crystal & symmetry & theory & result \\
\hline
gallium(II) telluride & P6₃mc & vdW-DF-C09 & cell volume 486.3 Å³; number of formula units Z 8; volume per atom 30.39 Å³ \\
RbCuMnF6 & P-1 & PBE+U & unit cell volume (Z = 2) 291.8 Å³ \\
Ba₂F₆Mg & I4/mmm & r²SCAN & volume of the conventional unit cell (18 atoms) 266.6 Å³; volume per atom 14.81 Å³ \\
LuPtSn₂ & P4/mmm & GGA-PBEsol & volume of the unit cell (Z = 1) 82.07 Å³ \\
LiGaSi5As6 & P31m & r²SCAN & volume of the conventional unit cell 299.0 Å³; number of atoms in the cell 13 \\
Cd5S3Te2 & Imm2 & GGA-PBEsol & cell volume 563.5 Å³; number of atoms in the cell 20; volume per atom 28.17 Å³ \\
Ga₄NP₂Sb & P3m1 & PET-OMat-S (machine-learned potential) & volume of the unit cell 163.8 Å³; number of atoms in the cell 8 \\
C₁₈H₁₂N₂O₂ & P-1 & r2SCAN+D3(BJ) & cell volume V 318.1 Å³; number of atoms in the cell 34 \\
AuCr₂Pt₉ & P4/mmm & r²SCAN & unit cell volume (12 atoms) 182.0 Å³ \\
Ag₂Bi₂K₂NaRb & Pm & DFT-LDA & volume of the unit cell 251.5 Å³; number of atoms in the cell 8 \\
B2 PtTi & Pm-3m & r²SCAN & volume of the conventional unit cell (Z = 1) 31.60 Å³ \\
Ni₁₃Pt₂ & P-1 & r²SCAN & conventional cell volume 175.8 Å³; number of atoms in the cell 15 \\